Calculated properties

CH4N2O in No. 62 by rVV10 -> unit cell volume 259.5 Å³, number of atoms in the cell 32
Au6BSn2 in No. 225 by HSE -> unit cell volume (36 atoms) 661.6 Å³
BiIrO6Sc in No. 33 by r2SCAN+rVV10 -> unit cell volume 447.1 Å³, number of formula units Z 4, volume per atom 12.42 Å³
Pt2Co2Ga3Al3 in Pm by GGA-PBE -> unit cell volume 151.4 Å³, number of formula units Z 1
Co2MnWP2 in Pmn21 by GGA-PBE -> unit cell volume (Z = 2) 141.7 Å³
As4Co4V5 in No. 87 by GGA-PBE -> unit cell volume 339.6 Å³, number of atoms in the cell 26
Si3C5 in P-43m by GGA-PBEsol -> unit cell volume (Z = 1) 73.98 Å³
Ag2O4SiZn in No. 82 by r2SCAN+rVV10 -> unit cell volume 203.8 Å³, number of atoms in the cell 16
BGa5InSb7 in No. 160 by SG4 -> unit cell volume (hexagonal axes) 1162 Å³, number of formula units Z 3
HfO6PbSrTi in No. 25 by GGA-PBEsol -> unit cell volume (Z = 1) 131.5 Å³
InAlPAs in P2221 by r²SCAN -> unit cell volume 193.2 Å³, number of atoms in the cell 8, volume per atom 24.15 Å³
Al2Ru in No. 139 by r²SCAN -> unit cell volume 82.22 Å³, number of atoms in the cell 6
cinnabar-type HgTe in No. 152 by LDA (remark: doubtful) -> unit cell volume (Z = 3) 160.3 Å³
chalcopyrite CuInTe2 by r²SCAN -> unit cell volume (Z = 4) 485.1 Å³
Sc3BiSeTe5 in Cm by rVV10 -> unit cell volume (20 atoms) 620.7 Å³, volume per atom 31.04 Å³
NbOF3 in Imm2 by r2SCAN+rVV10 -> unit cell volume 128.1 Å³, number of atoms in the cell 10
Hf3O8Sn in No. 215 by MACE-MPA-0 (machine-learned potential) -> unit cell volume (12 atoms) 135.2 Å³, volume per atom 11.26 Å³
CaGeF6 in P-31c by r²SCAN -> unit cell volume 221.3 Å³, number of atoms in the cell 16
La2OTe2 in No. 59 by r²SCAN -> unit cell volume 288.3 Å³, number of formula units Z 2
Br6PbPt in No. 84 by r²SCAN -> unit cell volume 506.6 Å³, number of formula units Z 2
InNbTi2 in No. 123 by r2SCAN+rVV10 -> unit cell volume 72.72 Å³, number of atoms in the cell 4
CdIn4SSb4 in No. 160 by SevenNet-0 (machine-learned potential) -> unit cell volume (hexagonal axes, Z = 3) 1038 Å³, volume per atom 34.59 Å³
Ti3WN6 in P2/m by r²SCAN -> unit cell volume (Z = 8) 932.0 Å³
antifluorite Na2Te by r2SCAN+D3(BJ) -> unit cell volume 373.9 Å³, number of atoms in the cell 12, volume per atom 31.16 Å³